CuAg<sub>14</sub>In [Amm2, no. 38] by r2SCAN => unit cell volume (32 atoms) 550.7 Å³, volume per atom 17.21 Å³
CoMnSe<sub>3</sub> [Pmn2<sub>1</sub>, no. 31] by r²SCAN+rVV10 => volume of the conventional unit cell 1484 Å³, number of formula units Z 16
La<sub>3</sub>Mg<sub>3</sub>Ru<sub>2</sub> [P4/mmm, no. 123] by r²SCAN+rVV10 => cell volume 197.4 Å³, number of atoms in the cell 8
Au<sub>7</sub>Cu<sub>3</sub> [C2, no. 5] by PBE => conventional cell volume (Z = 2) 333.2 Å³